Within r2SCAN, tetragonal cobalt indium silicide Co2In2Si3 (P4/nmm) (remark: the magnetic order is undecided) is found to have a net moment per formula unit of 0.9 μB.
La3Mn3Al2C2 (P-4m2) was studied in LDA (remark: another spin order may be lower), where its net moment per formula unit equals 6.44 μB.